Calculated properties

We ran SCAN0 on monoclinic CuAgAl2S3Te [Pm] (remark: doubtful: it includes the strain energy of another functional's geometry) and found that its energy per atom referenced to the P1-ordered phase with 67% unlike pairs is 80.59 meV atom⁻¹.